We ran DFT (PBEsol) on ordered Mg$_{0.5}$Cd$_{0.5}$Se [P$\bar{4}$m2] and found that its lowest optical phonon at the zone centre (negative if imaginary) is 54.92 cm⁻¹, its mean lattice thermal conductivity at 300 K is 6.456 W/(m K), its lattice thermal conductivity across the c axis at 300 K is 6.749 W/(m K), its lattice thermal conductivity along the c axis at 300 K is 5.870 W/(m K) and its mean lattice thermal conductivity at 300 K with a single isotope of each element is 6.633 W/(m K).
When GaSb:Cd (N_Cd = 10^18.93 cm⁻³, T$_{growth}$ = 520 °C, anion share = 0.5) is calculated with VASP (PBEsol with hybrid band edges), the log10 of the holes per cm³ is 18.93, the log10 of the compensating charge per cm³ is 14.51 and the supersaturation is -0.186 eV.
We ran HSEsol on Ba$_{3}$TiO$_{5}$ [I4/mcm] and found that its calculated band gap is 4.08 eV.
We ran r2SCAN meta-GGA on Li$_{3}$CrH$_{5}$ [P4/mbm] and found that its density is 1.76 g/cm³, its cohesive energy is 2.47 eV/atom and its states at Fermi level is 0.10 per eV per atom.
We ran r2SCAN+U on hexagonal AgWF8 [P63mc] and found that its largest atomic moment is 0.38 μB, its magnetisation is 0.00 T and its lead of parallel spins over the best other order is -44 meV per magnetic atom.
When barium indium tantalate [Fm$\bar{3}$m] is calculated with DFT (PBEsol), the lowest optical phonon at the zone centre (negative if imaginary) is -41.11 cm⁻¹.
We ran r2SCAN meta-GGA on AlReO$_{5}$ [Cc] and found that its density is 5.19 g/cm³, its energy above competing phases is 97 meV/atom and its cohesive energy is 5.80 eV/atom.
When Rb2PbCl6 [Fm-3m] is calculated with DFT (PBEsol), the Poisson's ratio (Hill average) is 0.286, the longitudinal speed of sound in a polycrystal is 2.419 km/s, the transverse speed of sound in a polycrystal is 1.324 km/s and the elastic Debye temperature is 142.4 K.
We ran DFT (PBEsol) on ScRe3OsSi2 [Amm2] and found that its density is 13.25 g/cm³ and its states at Fermi level is 0.51 per eV per atom.
We ran PBE0 on a neutral silicon vacancy in chalcopyrite magnesium silicon nitride (32-site supercell) and found that its calculated gap between filled and empty levels is 2.534 eV, its net spin moment of the cell is 4 μB and its largest spin moment on one atom is 0.576 μB.
We ran HSE06 hybrid DFT on Sr$_{9}$P$_{5}$N$_{12}$ [C2/m] and found that its calculated band gap is 1.44 eV.
When YInS$_{3}$ [R3m] is calculated with r2SCAN+rVV10, the formation energy is -1.54 eV/atom.
When Si:Ga,As grown at 1200 °C with [Ga] = 10^19.84 cm⁻³ and [As] = 10^19.6 cm⁻³ is calculated with HSE (25% exact exchange in Si, 33% in Ge) defect energies with mass action, the log10 of the holes per cm³ is 19.47, the log10 of the solubility per cm³ is 20.17 and the supersaturation is -0.137 eV.
When Ra$_{3}$Dy$_{4}$O$_{9}$ [R$\bar{3}$c] (without spin polarization) is calculated with r2SCAN meta-GGA, the volume is 17.5 Å³/atom.
As measured, Y2Co17 (R-3m) has a saturation moment per atom of 1.42 μB (Th2Zn17 type). We ran r2SCAN meta-GGA on Y$_{2}$Co$_{17}$ [R$\bar{3}$m] and found that its magnetic moment is 1.51 μB/atom.
When TiTeS [P3m1] is calculated with rev-vdW-DF2, the barrier to sliding is 0.79 meV/Å² and the barrier to sliding, at the harder gap if there are two is 1.40 meV/Å².